Computed values

formula  method  log10 of the exposure that coats the hole, in Pa·s
GeMe2(NHMe)2, 330 °C  B3LYP-D3(BJ) saddle energies with OrbMol vibrations in transition-state theory and a hole-coating simulation  2.97